First-principles data

| Crystal | Symmetry | Case | Functional | Remark | Result |
|---|---|---|---|---|---|
| tetragonal Ni$_2$VSe$_4$ | No. 111 | - | r2SCAN+rVV10 | - | partial DOS of Ni 3d states at E$_F$ per eV and Ni atom 0.22; partial DOS of V 3d states at E$_F$ per eV and V atom 0.097; partial DOS of Se 4p states at E$_F$ per eV and Se atom 0.071 |
| monoclinic CuAlSTe | No. 9 | Cl$_{\mathrm{Te}}$, 1/8 substitution | r2SCAN meta-GGA | - | length of lattice vector a 8.050 Å; b lattice parameter 7.969 Å; c 6.831 Å; ⟨d$_{NN}$⟩ (dopant site, 4-fold coordination) 2.899 Å; change in cell volume per atom -0.123 % |
| monoclinic TlCa$_2$PuCl$_8$ | No. 10 | - | r2SCAN+rVV10 | - | energy above the convex hull 79 meV per atom; atomization energy per atom 4.13 eV atom⁻¹; theoretical density 3.77 g/cm^3; formation enthalpy with spin-orbit coupling -2.355 eV atom⁻¹ |
| cubic Sc$_2$W | No. 227 | - | r2SCAN meta-GGA | - | theoretical density 7.23 g/cm^3; energy relative to the most stable decomposition products 404 meV per atom; atomization energy per atom 4.94 eV atom⁻¹; DOS at the Fermi level 1.14 per eV per atom |
| monoclinic CsLiSnTe$_2$ | No. 12 | 119Sn nuclear gamma resonance (NGR) spectrum | r2SCAN+rVV10 | - | isomer shift (IS) at the Sn site relative to CaSnO$_3$ or SnO$_2$ 3.05 mm/s; Mössbauer quadrupole splitting of tin 1.31 mm/s; electric field gradient (EFG) V$_{zz}$ at tin nuclei -15.8 ×10²¹ V/m²; electric field gradient asymmetry η at the tin nucleus 0.06 |
| clinopyroxene calcium magnesium metasilicate | - | small electron polaron | r2SCAN meta-GGA | no self-trapped carrier was found | trapping energy 0.00 eV |
| tetragonal ordered Ta$_{0.125}$Nb$_{0.875}$Mn$_2$Sn | No. 107 | - | r2SCAN meta-GGA | - | shear modulus 47 GPa; Young's modulus 122 GPa |
| orthorhombic MnCo | No. 74 | - | r2SCAN + SOC | - | magneto-crystalline anisotropy energy density K$_{MCA}$ 0.47 MJ/m³; MCA energy 0.036 meV per magnetic atom; μ₀H_a 0.48 T; magnetic hardness parameter √(K/(μ₀M_s²)) 0.31; BH_max limit 760 kJ/m³; total spin magnetisation (μ₀M_spin) 2.48 T |